Simulation summary

Task: estimate the DFT-r2SCAN result for a (001)-oriented surface of orthorhombic Ti-Cu compound TiCu2 (space group Cmcm) (terminated by TiCu2 over TiCu2).
Answer: workfunction 4.58 eV

Task: estimate the DFT-r2SCAN result for HfSnO4 (space group I41md) (at 300 K).
Answer: frequency below which phonons contribute 50% of κL 71 1/cm and frequency below which phonons contribute 90% of κL 205 1/cm

Q: What does DFT-r2SCAN give for neutral V(Sr) in trigonal Sr-Mg-Zn compound Sr2Mg6Zn3 (space group P31m) (supercell size: 33 atoms)?
A: The DOS near EF (about ±0.4 eV) is 0.579 states/eV per atom.

Q: What does DFT-r2SCAN give for triclinic Ba2MoO5 (barium molybdenum oxide) (space group P1)?
A: The E_above_hull is 77 meV per atom, the atomisation energy per atom is 5.73 eV per atom and the density is 4.81 g/cm³.

Q: What does DFT-r2SCAN give for tetragonal Ti10RhSb5 (titanium rhodium antimonide) (space group I422)?
A: The bulk modulus B is 132 GPa.

Task: estimate the DFT-r2SCAN result for trigonal Hf6C2O (space group P-31m).
Answer: density 12.95 g/cm³, mean nearest-neighbour distance 2.266 Å, cell parameter a 5.633 Å, unit cell dimension c 5.183 Å and average distance from C to its 6 nearest neighbors 2.261 Å

Q: What does HISS give for tetragonal Ca-Zn-Ga-Al compound CaZnGa2Al (space group I-4m2) (-1.5% equibiaxial strain in (001))?
A: The frequency of the lowest Γ-point optical mode (negative values denote imaginary frequencies) is 102.9 1/cm.

Task: estimate the DFT-r2SCAN result for KTaSi2O7 (space group P4bm).
Answer: net magnetic moment μ 0.00 Bohr magnetons per atom

Q: What does r2SCAN+U+rVV10 give for tetragonal BaMnCl4 (barium manganese chloride) (space group I4_1/amd)?
A: The basal-plane hole effective mass is 3.0 m0.

Q: What does vdW-DF3-opt2 give for trigonal Cd2Be4S3Se3 (space group P3m1)?
A: The theoretical Eg (direct) is 1.887 eV.

Q: What does DFT-r2SCAN give for monoclinic Y2MgF8 (yttrium magnesium fluoride) (space group C2/m)?
A: The band gap pressure coefficient is 36.1 meV/GPa, the theoretical volume deformation potential of the band gap aV is -3.41 eV, the theoretical dE_g^dir/d ln V is -3.44 eV and the bulk modulus −V(∂P/∂V) is 94.4 GPa.

Task: estimate the PBEsol+DMFT at 600 K with a fixed double counting result for orthorhombic V-Pd-Au compound V2Pd4Au3 (space group Immm) (double counting: fixed, bands: pbesol, kelvin: 600).
Answer: smaller of the magnetic-ion shares of the valence and conduction band edge states in DMFT, taken as 0 when no gap exists or a wide band sets it 0.00 %

Task: estimate the r2SCAN+U result for tetragonal Sr2CrO3Cl (space group P4/nmm).
Answer: bulk modulus B 76 GPa

Q: What does r2SCAN+rVV10 give for monoclinic C13H14FNO7S (space group P2_1)?
A: The average volume per atom is 9.1 Å3/atom.

Task: estimate the DFT-r2SCAN result for YZr2Ag (space group P4mm).
Answer: plasma frequency ωp 3.18 eV, root-mean-square Fermi velocity 3.56 ×10⁵ m/s, λ × ρ0 18.7 ×10⁻¹⁶ Ω m², smallest principal plasma frequency 2.67 eV, highest plasma frequency ωp in any direction 3.41 eV and product of resistivity and electron mean free path along the most favourable axis 15.7 ×10⁻¹⁶ Ω m²

Task: estimate the DFT-r2SCAN result for monoclinic Mg-Pd compound Mg3Pd7 (space group C2/m).
Answer: E_f -0.53 eV per atom

Task: estimate the DFT-PBEsol result for hexagonal Hf4C2AsS (space group P-6m2).
Answer: average volume per atom 15.0 Å3/atom

Q: What does r2SCAN+U give for Li2UBr6 (space group C2/m)?
A: The effective mass mn* for electrons 4° away from [101] is 8.3 m0, the effective electron mass in the b direction is 11 m0 and the effective mass mn* for electrons 4° away from [10−1] is 27 m0.

Task: estimate the r2SCAN+rVV10 result for trigonal La2YAs3 (lanthanum yttrium arsenide) (space group P-3m1).
Answer: ε1 at 633 nm 8.5 and ε2 at 633 nm 9.5

Q: What does r2SCAN with spin–orbit coupling give for conduction-band electrons in monoclinic PdGeS3 (space group C2/m)?
A: The thermoelectric power at room temperature and a carrier density of 1e+18 cm⁻³ is -500 μV/K, the thermoelectric power at room temperature and a carrier density of 1e+19 cm⁻³ is -305 μV/K, the thermoelectric power at room temperature and a carrier density of 1e+20 cm⁻³ is -136 μV/K and the thermoelectric power at room temperature and a carrier density of 1e+21 cm⁻³ is -54 μV/K.

Q: What does r2SCAN+rVV10 give for rhombohedral Rb3LiU3S8 (rubidium lithium uranium sulfide) (space group R-3m)?
A: The magnetization is 0.16 T.

Q: What does r2SCAN+rVV10 give for trigonal RbTlPbBr6 (rubidium thallium lead bromide) (space group P312)?
A: The density of states effective mass for electrons is 0.96 m0, the 300 K effective density of conduction-band states NC is 2.3e+19 cm⁻³, the energy distance from the lowest conduction band to the next is 2.72 eV, the mh is 6.1 m0, the valence band DOS mass is 7.1 m0 and the VB effective density of states at room temperature is 4.7e+20 cm⁻³.

Task: estimate the r2SCAN+rVV10 result for monoclinic C10H8Br2CdCl2N2 (space group P2_1/c).
Answer: Pugh's ratio B/G 2.90, longitudinal elastic wave velocity (vl) 3.03 km s⁻¹, transverse speed of sound 1.47 km s⁻¹, mean acoustic wave velocity 1.66 km s⁻¹, Debye temperature 211 K and κ_min 0.61 W/(m·K)

Q: What does r2SCAN+rVV10 give for Rb2PtS2 (space group Immm) (at 600 K)?
A: The phonon thermal conductivity is 1.9 W/(m·K), the lattice thermal conductivity without isotope scattering is 1.9 W/(m·K), the lattice thermal conductivity κL for 100 nm grains is 1.5 W/(m·K), the lattice component of thermal diffusivity is 1.2 mm²/s, the ρc_v is 1.58 MJ/(m³ K) and the heat-capacity-weighted anharmonic linewidth (% of frequency) is 4.3.

Q: What does G0W0 from r2SCAN give for hexagonal GaHf3N2 (gallium hafnium nitride) (space group P6_3/mmc)?
A: The τe at 2 eV (G₀W₀) is 9.5 fs, the G0W0 electron inelastic mean free path at 2 eV is 4.5 nm, the G0W0 electron inelastic mean free path at 5 eV is 0.9 nm, the τh at 2 eV (G₀W₀) is 5.7 fs and the hole IMFP at 2 eV (G0W0) is 2.3 nm.

Task: estimate the r2SCAN+rVV10 with HSE06 band edges result for Si2N2O(110) on top of InSe(0001) [P6_3/mmc].
Answer: hole barrier from Si2N2O into InSe -0.81 eV and electron barrier from InSe into Si2N2O 4.72 eV

Q: What does DFT-r2SCAN give for La3Cu2Al4 (space group C2/m)?
A: The density of states at the Fermi energy is 0.64 per eV per atom.

Task: estimate the DFT-r2SCAN result for Ba2AlSbO6 (space group Fm-3m).
Answer: cell parameter a 7.968 Å

Q: What does SCAN+rVV10 give for neutral V(P) (site 2 of 2) in monoclinic GaAl5N4P2 (space group Cm) (24-atom supercell, referenced to the pure elements) (remark: doubtful: it includes the strain energy of another functional's geometry)?
A: The formation energy is 2.92 eV.

Task: estimate the r2SCAN with HSE06 band edges result for substitutional vanadium on the Cd site in monoclinic Na3Cd2AsO6 (space group C2/m).
Answer: Ec − ε(3+/2+) 2.50 eV, ε(2+/+) − Ev 1.32 eV, Ec − ε(2+/+) 1.64 eV, ε(+/0) − Ev 2.50 eV and Ec − ε(+/0) 0.47 eV

Task: estimate the DFT-r2SCAN result for Zr3ON (space group R-3).
Answer: rms thermal displacement of Zr atoms parallel to c at 298 K 0.057 Å, u_rms of Zr perpendicular to c at 298 K 0.056 Å, rms thermal displacement of O atoms parallel to c at 298 K 0.065 Å, u_rms of O perpendicular to c at 298 K 0.072 Å, rms thermal displacement of N atoms parallel to c at 298 K 0.064 Å and u_rms of N perpendicular to c at 298 K 0.064 Å

Task: estimate the DFT-r2SCAN result for rhombohedral Ca-Pd compound Ca2Pd17 (space group R-3m).
Answer: ε2 at 3 eV excluding the intraband (Drude) term 11 and ε2 at 5 eV excluding the intraband (Drude) term 4.9